Simulation summary

HSE06 hybrid DFT gives potassium metaantimonate (KSbO3) [R-3, rhombohedral] a net spin moment of 0.0 μB/atom.
Boltzmann equation in r2SCAN gives Cs2TlGaTe4 [C2, monoclinic] (temperature: 300) a mean relative phonon linewidth at room temperature (BTE, r2SCAN) of 11.57 %.
r2SCAN meta-GGA predicts that Ti3H2 [Immm, orthorhombic] has a volumetric mass density of 4.23 g/cm^3, an energy above the lowest-energy combination of other phases of 56 meV/atom, a cohesive energy of 4.02 eV/atom and an electronic DOS g(EF) of 0.77 per eV per atom.
r2SCAN+U+rVV10 gives InTi2Cl8 [C2/m, monoclinic] an energy offset ΔE to the next same-spin valence band of 1.66 eV.
PET-MAD-S 1.6 (machine-learned potential) gives MoCr2 [Fd-3m, cubic] a volume per atom of 13 A^3/atom.
r2SCAN meta-GGA predicts that CaCu2SiS4 [I-42m, tetragonal] has a highest thickness-shear piezoelectric coupling K² of 25.7 %, a largest effective e31 of a substrate-clamped film of 1.41 C/m2 and a highest figure of merit for piezoelectric energy harvesting of 19.0 GPa.
HSE06 hybrid DFT predicts that RbMgP [P4/nmm] has a theoretical minimum direct band gap of 2.47 eV and a theoretical Eg^SOC of 2.37 eV.
r2SCAN+rVV10 gives TiSb2(110)/TiSi2(010) (Fddd) a work of interfacial separation of 2.33 J m⁻², a shortest interfacial contact distance of 2.55 Å and a work function difference (TiSb2 minus TiSi2) of 0.267 eV.
r2SCAN meta-GGA gives In(NO3)3 [Cc] a highest polar longitudinal optical phonon frequency of 1550 cm-1.
r2SCAN meta-GGA predicts that FeNi2Pt [I-4m2, tetragonal] has an intensity reflection coefficient at 450 nm of 66 %, an intensity reflection coefficient at 550 nm of 66 %, an intensity reflection coefficient at 633 nm of 66 % and an intensity reflection coefficient at 650 nm of 64 %.
r2SCAN meta-GGA gives ordered K1.5Na0.5MgSn [Pm, monoclinic] a dNN(Mg–Sn) of 2.78 Å, a dNN(Na–Sn) of 3.40 Å and a dNN(K–Sn) of 3.64 Å.
r2SCAN meta-GGA predicts that a (10-10)-oriented surface of ScCuGe [P-62m, hexagonal] (terminated by ScCuGe over Cu) has a work function of 3.7 eV.
r2SCAN+rVV10 predicts that C18H14O2 [P-1, triclinic] has an electron band mass of 3.20 m_e.
r2SCAN+SOC predicts that electrons in Sr4SnS5 [I4] has an absolute Seebeck coefficient S(T = 600 K) at doping level N = 1e+18 cm⁻³ of -609 μV/K, an absolute Seebeck coefficient S(T = 600 K) at doping level N = 1e+19 cm⁻³ of -412 μV/K, an absolute Seebeck coefficient S(T = 600 K) at doping level N = 1e+20 cm⁻³ of -227 μV/K and an absolute Seebeck coefficient S(T = 600 K) at doping level N = 1e+21 cm⁻³ of -102 μV/K.
r2SCAN meta-GGA predicts that Ca3SeO6 [R-3, rhombohedral] (calculated at 600 K) has an a-axis κph within one 100 nm crystallite of 3.5 W m⁻¹ K⁻¹, a lattice thermal conductivity along the b axis within a single 100 nm grain of 3.5 W m⁻¹ K⁻¹ and a grain-interior phonon thermal conductivity parallel to c at 100 nm grain size of 3.0 W m⁻¹ K⁻¹.
r2SCAN meta-GGA gives the (101) surface of BaAg2As2 [I4/mmm] (ending in half a plane of Ba over Ag) an out-of-plane displacement of outer barium atoms (positive away from the slab centre) of -0.29 Å.
r2SCAN+rVV10 predicts that ML BiOBr supported on Co(10-10) has a work of separation without relaxation of 0.609 J m⁻², a vertical separation dz at the interface of 2.506 Å, a WF of the contact of 4.874 eV and a change in E_vac after adding the 2D layer of -0.629 eV.
r2SCAN meta-GGA gives Sc3SeS2 [P63/mmc] a bulk elastic modulus of 101 GPa.
r2SCAN+DMFT at 600 K with a fixed double counting gives Fe2AlB2 [Pbam, orthorhombic] (double counting: fixed, bands: r2scan, kelvin: 600) a magnetic-ion contribution to the states at the poorer edge of the DMFT gap (0 if there is no gap or a wide band sets it) of 0.00 %.
r2SCAN meta-GGA predicts that ordered Cs2Hg0.5Cd0.5As0.5P0.5 [R3m, rhombohedral] has a modulus of rigidity of 6 GPa and a Young's modulus of 17 GPa.
r2SCAN+rVV10 predicts that BaSrPdCu [R3m, rhombohedral] has a magnitude of e²qQ/h at the Sr site of 5.46 MHz, a frequency of the uppermost Sr NQR line of 0.910 MHz, a principal component of the electric field gradient at the palladium site of 8.30 ×10²¹ V/m², an asymmetry parameter η of the Pd EFG tensor of 0.00, a magnitude of e²qQ/h at the Pd site of 132 MHz and a frequency of the uppermost Pd NQR line of 39.7 MHz.
r2SCAN meta-GGA predicts that a (100)-oriented surface of ordered TcGa0.5Al0.5Si [C2, monoclinic] has an E_surf of 2.1 J m⁻².
r2SCAN+U predicts that the XPS Cr 2p3/2 signal of β-chromium arsenate has an EB referred to the valence-band maximum (VBM) of 577.27 eV.
DFT-LDA gives the point defect Zn(Ca) in CaY2SnO6 [R3, rhombohedral] (site fraction 1/4) a theoretical largest gap near EF of 3.220 eV and a theoretical E_gap (HOMO-LUMO) of 3.220 eV.